DFT results

Ca1 Ge2 Ir1 Pd1 [I-4m2, No. 119]; r²SCAN; plasma frequency 4.23 eV; rms Fermi velocity 4.76 ×10⁵ m/s; resistivity times mean free path 14.1 ×10⁻¹⁶ Ω m²; lowest plasma frequency 4.00 eV; highest plasma frequency 4.34 eV; resistivity times mean free path along best axis 12.6 ×10⁻¹⁶ Ω m²
Al3 La3 Ru1 Si2 [P-62m, No. 189]; r²SCAN; plasma frequency 2.74 eV; rms Fermi velocity 3.56 ×10⁵ m/s; resistivity times mean free path 24.6 ×10⁻¹⁶ Ω m²; lowest plasma frequency 2.52 eV; highest plasma frequency 3.13 eV; resistivity times mean free path along best axis 17.0 ×10⁻¹⁶ Ω m²